At the optB88-vdW level, GaAlNSb (space group Pmn21) shows an enthalpy of formation of -0.3 eV per atom.
According to r2SCAN meta-GGA, tetragonal TiNi2Al3 (space group P4/mmm) has a modulus of elasticity in shear of 85.9 GPa, an E-modulus of 217 GPa, a Poisson's ratio ν of 0.26, a volumetric mass density of 5.18 g/cc and a K of 150 GPa.